Calculated properties

Formula & Symmetry & System & Theory & Remark & Result \\
\hline
monoclinic SrP$_3$ & No. 12 & electrons & r2SCAN + SOC & The undoped crystal's own electrons and holes change the coefficient by 10 μV/K or more up to 10¹⁹ per cm³ at 300 K, up to 10¹⁹ at 600 K and up to 10²⁰ at 900 K, and the second set's often at heavier doping and lower temperature too. Those values, of which some even have their sign reversed, hang on the gap, and on giving electrons and holes the same relaxation time. r2SCAN can close a real gap. HSE06 gives these bands a gap of 0.31 eV & Seebeck coefficient S at T = 300 K and doping concentration 1e+18 cm⁻³ 13 μV/K; Seebeck coefficient S at T = 300 K and doping concentration 1e+19 cm⁻³ -78 μV/K; Seebeck coefficient S at T = 300 K and doping concentration 1e+20 cm⁻³ -60 μV/K \\
Ga$_2$AsP(100) [zincblende (110)] on top of Ca$_3$SnO(110) & - & - & r2SCAN+rVV10 with HSE06 band edges & - & band offset VBM(Ga$_2$AsP) − VBM(Ca$_3$SnO) -0.89 eV; band offset CBM(Ga$_2$AsP) − CBM(Ca$_3$SnO) 0.63 eV \\
triclinic C$_{20}$H$_{20}$F$_6$O$_4$PS$_8$ & No. 2 & - & r2SCAN+rVV10 & - & luminous transmittance of a 10 nm thick film 95 %; spectral extent of optical hyperbolicity 0.41 eV; mean imaginary part of the interband dielectric function from 800 to 2500 nm 0.81 \\
BaCr5Fe3 & P-3m1 & - & r²SCAN & - & mass per unit volume 5.86 g/cm^3; decomposition energy ΔE$_d$ (compound minus competing phases) 207 meV/atom; E$_{coh}$ 3.51 eV/atom; D(E$_F$) 0.65 per eV per atom \\
orthorhombic K$_2$CuAs & No. 63 & - & r2SCAN+rVV10 & - & single-crystal elastic constant C11 52.9 GPa; single-crystal elastic constant C12 11.7 GPa; single-crystal elastic constant C13 8.0 GPa; single-crystal elastic constant C22 48.9 GPa; single-crystal elastic constant C23 25.5 GPa; single-crystal elastic constant C33 39.1 GPa \\
triclinic Ca$_2$V$_2$O$_7$ & No. 2 & - & r²SCAN & - & RMS atomic displacement (O, a axis, 298 K) 0.099 Å; root-mean-square displacement of oxygen atoms along b at 298 K 0.110 Å; square root of the c-axis mean-square displacement (MSD) of O at 298 K 0.102 Å \\
tetragonal ScNiRh$_4$In$_2$ & No. 123 & - & r²SCAN & - & shortest Ni–Rh bond length 2.67 Å; shortest Rh–In bond length 2.67 Å; shortest Sc–Rh bond length 2.76 Å \\
trigonal BiB$_2$O$_4$(OH) & No. 144 & - & r²SCAN & signs depend on the cell's orientation & e$_{11}$ -0.27 C/m2; e$_{14}$ 0.44 C/m2; e$_{15}$ -0.84 C/m2; e$_{22}$ -0.22 C/m2; e$_{31}$ -1.47 C/m2; e$_{33}$ -2.72 C/m2 \\
Sc2GeSb & Cmcm & - & r²SCAN & - & Bader volume averaged over Sc sites 12.2 Å^3; Bader volume averaged over Ge sites 28.2 Å^3; Bader volume averaged over Sb sites 36.4 Å^3 \\
orthorhombic GeIrO$_4$ & No. 65 & - & r²SCAN & - & Drude plasma frequency 1.36 eV; square root of the mean-square Fermi velocity 1.68 ×10⁵ m/s; ρλ 48.1 ×10⁻¹⁶ Ω m²; ω$_p$,min 1.22 eV; Drude plasma energy (maximum over directions) 1.55 eV; ρ$_{0λ}$ along the best axis 44.6 ×10⁻¹⁶ Ω m² \\
monoclinic C$_4$H$_{18}$B$_{12}$ & No. 15 & - & r2SCAN+rVV10 & - & E(VB) − E(VB−1) 0.00 eV \\
orpiment (As2S3) & P21/c & (010) surface, ending in S over S and As & r2SCAN+rVV10 & - & surface formation energy 0.17 J m-2 \\